- Ba3O7Sr4 (Immm), neutral barium vacancy (V_Ba), 4i site at (0, 0, 0.15), Ba-rich conditions: DFT-r2SCAN unrelaxed defect formation energy 8.58 eV
- GaAl2P3 (Cc), neutral Al vacancy, site 4a at 0.5 0.08 0.5, Al-rich: DFT-r2SCAN unrelaxed defect formation energy 5.42 eV, total magnetic moment change ΔM 3 μ_B
- Sb2SnTe4 (R-3m), neutral tin vacancy (V_Sn), under tin-rich conditions: r²SCAN+rVV10 unrelaxed defect formation energy 0.52 eV, total magnetic moment change ΔM 0.0 μ_B
- ThCr2Si2-type As2BaRu2, neutral arsenic vacancy (V_As), under arsenic-rich conditions: DFT-r2SCAN unrelaxed defect formation energy 4.98 eV, total magnetic moment change ΔM 0.0 μ_B
- Be2N3P (Cmc21), neutral phosphorus vacancy (V_P), under phosphorus-rich conditions: DFT-r2SCAN unrelaxed defect formation energy 13.20 eV, total magnetic moment change ΔM 1 μ_B
- LaAuIn (P-62m), neutral Au vacancy, site 2d at 1/3 2/3 0.5, Au-rich: DFT-r2SCAN unrelaxed defect formation energy 2.04 eV
- CdMgP4Si2 (I-4), neutral phosphorus vacancy (V_P), under phosphorus-rich conditions: DFT-r2SCAN unrelaxed defect formation energy 3.45 eV, total magnetic moment change ΔM 1 μ_B
- Ga5MgNi6 (Cmmm), neutral nickel vacancy (V_Ni), Ni-rich growth conditions, 4l position at fractional coordinates 0, 0.5, 0.27: DFT-r2SCAN unrelaxed defect formation energy 0.44 eV, total magnetic moment change ΔM 0.0 μ_B